PET-MAD, harmonic (on a structure that the potential relaxed and DFT didn't) gives CuH3Ti2 in P4/nmm (element: H) an upper-to-lower edge frequency ratio of the lowest phonon band gap (machine-learning potential, 1 if no gap) of 3.57, a zero-point energy from a machine-learned potential of 129.1 meV/atom, a vibrational entropy at 298 K by a learned potential of 94.2 J/(mol K), a MLIP harmonic C_V(298 K) of 77.4 J/(mol K) and a H phonon band center (MLIP) of 1194 cm^-1.